Task: estimate the DFT (r2SCAN) result for AlTi₂HfB₈ [P6/mmm].
Answer: unit cell volume (Z = 1) 106.4 Å³

Task: estimate the hybrid DFT (HSE06) result for rock salt indium nitride.
Answer: unit cell volume 99.81 Å³, number of atoms in the cell 8 and volume per atom 12.48 Å³

Q: What does DFT (r2SCAN) give for Be₂LiBO₄ [Pc]?
A: The unit cell volume is 111.7 Å³, the number of formula units Z is 2 and the volume per atom is 6.980 Å³.

Q: What does DFT (PBEsol) give for Ba4Cu3AuAs4 [Imm2]?
A: The unit cell volume (24 atoms) is 602.1 Å³.

Q: What does DFT (r2SCAN) give for LaGe₂TaO₈ [I4̄]?
A: The unit cell volume is 271.4 Å³ and the number of atoms in the cell is 24.

Q: What does r2SCAN+U+rVV10 give for SrTe2 [I4/mcm]?
A: The unit cell volume is 413.5 Å³ and the number of atoms in the cell is 12.

Q: What does DFT (PBEsol) give for NiCo₄RhIr₂ [P4/mmm]?
A: The unit cell volume (Z = 1) is 93.12 Å³.

Task: estimate the PET-OMat-S (machine-learned potential) result for hexagonal germanium dioxide.
Answer: unit cell volume (Z = 3) 129.5 Å³

Task: estimate the DFT (r2SCAN) result for In₂Ag₃Ca₂ [C2/m].
Answer: unit cell volume 337.9 Å³ and number of atoms in the cell 14

Q: What does PBEsol+D3(BJ) give for K3Au3P2 [R-3m]?
A: The unit cell volume (hexagonal axes) is 578.3 Å³ and the number of formula units Z is 3.

Q: What does MACE-MPA-0 (machine-learned potential) give for GaZn₄Ba₅ [P4/mmm]?
A: The unit cell volume (10 atoms) is 345.5 Å³ and the volume per atom is 34.55 Å³.

Q: What does DFT (PBE) give for TiHfSrBaO₆ [Pmm2]?
A: The unit cell volume (10 atoms) is 136.8 Å³.